Computed values

r2SCAN+rVV10 predicts that the WS2 bilayer has a layer-breathing force constant per unit area (Kz) of 74.4 GPa/nm, a tangential interface stiffness (Kt) of 24.9 GPa/nm and a z_min(upper-layer nuclei) − z_max(lower-layer nuclei) of 3.136 Å.
r2SCAN+rVV10 gives bilayer VSe2 a layer-breathing force constant per unit area (Kz) of 62.2 GPa/nm and a z_min(upper-layer nuclei) − z_max(lower-layer nuclei) of 3.083 Å.